DFT results

Crystal	Space group	Method	Result
Ag2Rh3O8	C2/m	r²SCAN	closest Rh–O contact distance 1.94 angstrom; closest Ag–O contact distance 2.20 angstrom
Sc4Hf2Sn3N3	C2/c	r²SCAN	closest Hf–N contact distance 2.21 angstrom; closest Sc–N contact distance 2.25 angstrom; closest Sc–Sn contact distance 3.05 angstrom
Zr5Sb3S	P6_3/mcm	r²SCAN	closest Zr–S contact distance 2.61 angstrom; closest Zr–Sb contact distance 2.95 angstrom
La12Y3In	P4/mmm	r²SCAN	closest La–In contact distance 3.62 angstrom; La–La nearest-neighbor distance 3.62 angstrom; closest La–Y contact distance 3.72 angstrom
La4Ni4Bi3Sb5	P-4m2	r2SCAN+rVV10	closest Ni–Sb contact distance 2.55 angstrom; Bi–Bi nearest-neighbor distance 3.15 angstrom; closest Bi–Sb contact distance 3.15 angstrom; closest La–Ni contact distance 3.22 angstrom
C10H10Cl2N2	P-1	r2SCAN+rVV10	closest C–H contact distance 1.08 angstrom; closest C–N contact distance 1.31 angstrom; C–C nearest-neighbor distance 1.39 angstrom; closest C–Cl contact distance 1.73 angstrom
Cs3Pb2Br4Cl3	Imm2	r2SCAN+rVV10	closest Pb–Cl contact distance 2.81 angstrom; closest Pb–Br contact distance 2.93 angstrom; closest Cs–Br contact distance 3.53 angstrom; closest Cs–Cl contact distance 3.76 angstrom
Na2PaNp2Se6	C2/m	r2SCAN+rVV10	closest Pa–Se contact distance 2.86 angstrom; closest Np–Se contact distance 2.93 angstrom; closest Na–Se contact distance 3.02 angstrom
P2S3	Pmn2_1	r2SCAN+rVV10	closest P–S contact distance 2.12 angstrom
V12Sn3Bi	Pmmm	r²SCAN	V–V nearest-neighbor distance 2.39 angstrom; closest V–Sn contact distance 2.76 angstrom; closest V–Bi contact distance 2.80 angstrom
C8H16Br4S4Sn	Cmcm	r2SCAN+rVV10	closest C–H contact distance 1.09 angstrom; closest C–S contact distance 1.82 angstrom; closest Sn–Br contact distance 2.57 angstrom
PtO2	R-3m	r2SCAN+rVV10	closest Pt–O contact distance 2.03 angstrom
Ba2NpCmO6	C2/m	r2SCAN+U	closest Np–O contact distance 2.15 angstrom; Cm–O nearest-neighbor distance 2.32 angstrom; closest Ba–O contact distance 2.69 angstrom
Bi(TeO3)I	P2_1/c	r2SCAN+rVV10	closest Te–O contact distance 1.88 angstrom; closest Bi–O contact distance 2.28 angstrom; closest Bi–I contact distance 3.12 angstrom
YScPt2Sb2	Pm	r²SCAN	closest Sc–Pt contact distance 2.71 angstrom; closest Pt–Sb contact distance 2.72 angstrom; closest Y–Pt contact distance 2.81 angstrom
LiIn2AsSe2	I-4m2	r2SCAN+rVV10	closest Li–Se contact distance 2.52 angstrom; closest In–As contact distance 2.61 angstrom